With DFT (LDA), we obtain for NbB2 (R-3m) a unit cell volume (hexagonal axes, Z = 3) of 91.54 Å³.

With DFT (r2SCAN), we obtain for ZnWF$_6$ (R$\bar{3}$, rhombohedral) a unit cell volume (hexagonal axes) of 316.1 Å³ and a number of atoms in the cell of 24.

Calculations on Al2B2NAs3 (Cm) with DFT (r2SCAN) yield a conventional cell volume of 258.1 Å³ and a number of formula units Z of 2.

Calculations on Cr$_4$Ge$_2$CN (P$\bar{3}$m1, trigonal) with DFT (r2SCAN) yield a unit cell volume of 94.32 Å³ and a number of formula units Z of 1.

Calculations on Co3Pt3Ni2 (Fmmm) with hybrid DFT (HSE06) yield a volume of the conventional unit cell (32 atoms) of 430.5 Å³.

Calculations on Ti$_2$GaAl (Pmmm, orthorhombic) with DFT-PBE yield a volume of the conventional unit cell of 64.05 Å³ and a number of formula units Z of 1.

With DFT (r2SCAN), we obtain for MoCoGa$_8$ (Pm$\bar{3}$m, cubic) a volume of the unit cell (Z = 1) of 179.7 Å³.

Calculations on InSbTeSSe (Pm, monoclinic) with rVV10 yield a volume of the unit cell of 316.8 Å³ and a number of formula units Z of 2.

Calculations on ordered Cd$_{1.5}$Zn$_{1.5}$Ga (Amm2, orthorhombic) with MACE-MPA-0 (machine-learned potential) yield a unit cell volume of 311.4 Å³ and a number of atoms in the cell of 16.

With DFT (r2SCAN), we obtain for Ni$_3$Pt$_3$GeSi$_2$ (P$\bar{6}$2m, hexagonal) a volume of the conventional unit cell of 232.4 Å³, a number of atoms in the cell of 18 and a volume per atom of 12.91 Å³.

Calculations on UCo$_4$Ga (F$\bar{4}$3m, cubic) with DFT (LDA) yield a cell volume of 295.8 Å³ and a number of formula units Z of 4.

Calculations on SnGe$_2$Si$_2$ (R3m, rhombohedral) with DFT-PBE yield a unit cell volume (hexagonal axes) of 742.2 Å³ and a number of formula units Z of 6.